DFT results

* Hf3 La7 Mg5 O24 Ta1 (space group P1), ion: Mn2+: r2SCAN+U, scaled to measurement photoluminescence (PL) emission energy of divalent manganese from r2SCAN with a Hubbard U correction 2.12 eV
* Au2 Ca1 O4 (space group I41/a): r2SCAN+U, scaled to measurement (remark: relaxed in a mixed state, so perhaps too high) photoluminescence (PL) emission energy of divalent manganese from r2SCAN with a Hubbard U correction 2.31 eV
* F2 In2 Mg6 O18 Sb2 Zn5 (space group I-4): r2SCAN+U, scaled to measurement photoluminescence (PL) emission energy of divalent manganese from r2SCAN with a Hubbard U correction 2.38 eV
* Br3 Cd1 Rb1 (space group Pnma): r2SCAN+U, scaled to measurement photoluminescence (PL) emission energy of divalent manganese from r2SCAN with a Hubbard U correction 1.98 eV
* MgScO(BO3) (space group Pnma): r2SCAN+U, scaled to measurement photoluminescence (PL) emission energy of divalent manganese from r2SCAN with a Hubbard U correction 1.87 eV